Simulation summary

According to rVV10, tetragonal Ba$_{2}$ScFeO$_{6}$ (P4/mmm) (up-up-down spin configuration) (remark: doubtful) has an energy difference E − E(ferromagnetic start) of 53.31 meV per Fe atom.